Computed values

BaSr2AlO4F (space group I4/mcm) | DFT (r2SCAN) | shear modulus: 61.3 GPa | E: 152 GPa | Poisson's ratio (μ): 0.24 | ρ: 5.26 g/cm^3 | hydrostatic bulk modulus: 99.0 GPa | universal elastic anisotropy index: 0.06
dimagnesium silicide (space group Pnma, #62) | r²SCAN + spin-orbit coupling (remark: The undoped crystal's own electrons and holes change the coefficient by 10 μV/K or more up to 10²¹ per cm³ at 300 K, up to 10²¹ at 600 K and up to 10²¹ at 900 K, and the second set's often at heavier doping and lower temperature too. Those values hang on the overlap, and on giving electrons and holes the same relaxation time. r2SCAN can close a real gap) | undoped electrical conductivity over relaxation time along the c axis at 300 K: 71 ×10¹⁸ per Ω m s | undoped electrical conductivity over relaxation time along the c axis at 600 K: 75 ×10¹⁸ per Ω m s | undoped electrical conductivity over relaxation time along the c axis at 900 K: 81 ×10¹⁸ per Ω m s
HfNi₆Si₄ (space group P-6m2, #187) | DFT (r2SCAN) | optical absorption per unit volume of a small spherical particle in water between 400 and 700 nm: 14 μm²/μm³ | optical absorption per unit volume of a small spherical particle in water between 700 and 1350 nm: 5.7 μm²/μm³
BaMg₂BiSb (space group P3m1, #156) | r²SCAN shifted to the HSE06 gap + spin-orbit coupling | calculated absorption threshold measured from the band-gap energy: 0.52 eV | threshold energy for direct absorption of 10 per micrometer: 1.77 eV | direct absorption coefficient at 589 nm: 18 per μm | ideal solar conversion efficiency of a 0.5 micron thick PV cell without phonon-assisted absorption: 17.0 %
Ba2NBr (space group R-3m) | DFT (r2SCAN) | V/N: 29.4 Å^3/atom
Zn₃Se₂Te (space group P3m1, #156) | DFT (r2SCAN) | CBM effective mass: 0.13 mₑ
BaNiGa₂ (space group R-3m, #166) | DFT (r2SCAN) | V/N: 22.6 Å^3/atom
Sc3Ir4Al (space group Pmmm) | DFT (r2SCAN) (remark: metallic, and in good metals electrons carry most of the heat) | Wiedemann–Franz electronic thermal conductivity at 300 K: 120 W m⁻¹ K⁻¹ | B/G ratio: 2.03 | longitudinal acoustic velocity: 5.12 km s⁻¹ | speed of sound (transverse waves): 2.79 km s⁻¹ | mean acoustic wave velocity: 3.12 km s⁻¹ | Debye temperature θ_D: 370 K | amorphous limit of the lattice thermal conductivity: 0.95 W m⁻¹ K⁻¹